| formula | symmetry | case | functional | remark | result |
|---|---|---|---|---|---|
| Rh6SiB3 | No. 11 | - | DFT-r2SCAN | - | zz component of the Si electric-field-gradient tensor in its principal axis system -2.78 ×10²¹ V/m²; quadrupole asymmetry parameter for silicon 0.90 |
| Lu2BiGaS6 | No. 11 | - | r2SCAN+rVV10 | - | E_f -1.47 eV/atom |
| MnF3 | No. 15 | at T = 600 K | r2SCAN+U | - | a-axis lattice thermal conductivity of a single 100 nm grain 2.3 W m⁻¹ K⁻¹; phonon thermal conductivity in the b direction inside one 100 nm grain 1.8 W m⁻¹ K⁻¹; lattice thermal conductivity along the c axis within a single 100 nm grain 2.5 W m⁻¹ K⁻¹ |
| DyHg3 | No. 194 | - | DFT-r2SCAN | - | minimum Hg–Hg interatomic distance 3.11 Å; nearest-neighbour Dy–Hg distance 3.12 Å |
| MgZn3Se2Te2 | No. 156 | - | DFT-PBEsol | - | elastic stiffness coefficient c13 31.17 GPa; elastic stiffness coefficient c33 101.1 GPa; elastic stiffness coefficient c44 15.87 GPa; ν_VRH 0.323; longitudinal acoustic velocity (polycrystalline average) 3.934 km s⁻¹; S-wave velocity of the polycrystalline material 2.011 km s⁻¹ |
| GdPd2Al3 | P6/mmm | - | DFT-r2SCAN | - | zz component of the Gd electric-field-gradient tensor in its principal axis system 12.5 ×10²¹ V/m²; quadrupole asymmetry parameter for gadolinium 0.01; abs(CQ) for Gd 383 MHz; maximum gadolinium nuclear quadrupole resonance (NQR) frequency 192 MHz; zz component of the Pd electric-field-gradient tensor in its principal axis system -1.28 ×10²¹ V/m²; quadrupole asymmetry parameter for palladium 0.11 |
| amorphous 73.1TiO2-19.4ZnO-4.3Ta2O5-3.2Al2O3 (mol%) | - | - | r2SCAN+rVV10 | a learned potential made the glass | mass density (ρ) 4.605 g/cc; E-modulus 116.348 GPa; mean cationic coordination number ⟨CN⟩ 5.439; bond length (mean) 1.948 Å; formation energy per atom -3.049 eV/atom |
| CsRbMoS4 | P21/m | - | r2SCAN+rVV10 | - | avg. Bader charge (Cs) 0.84 e; avg. Bader charge (Rb) 0.83 e; avg. Bader charge (Mo) 1.62 e; avg. Bader charge (S) -0.82 e |
| NbBi | No. 51 | - | r2SCAN+rVV10 | - | Nb 4d partial density of states at the Fermi level per eV per Nb atom 0.63; Bi 6s partial density of states at the Fermi level per eV per Bi atom 0.021; Bi 6p partial density of states at the Fermi level per eV per Bi atom 0.48 |
| ScMg2Zr4 | Cmmm | - | DFT-r2SCAN | - | minimum Mg–Mg interatomic distance 3.10 Å; minimum Sc–Sc interatomic distance 3.10 Å; minimum Zr–Zr interatomic distance 3.10 Å |
| BaCu2F8 | No. 5 | (20-1) face, outermost layer F, subsurface F and Cu, from the bulk band edges | DFT-HSE06 | - | surface electron affinity (EA) 7.00 eV |
| InAlPAs | No. 25 | -3.6% equibiaxial strain in (010), other strain components zero | DFT-PBEsol | - | strain energy 34.45 meV atom⁻¹; average in-plane stress (tensile positive) -6.831 GPa |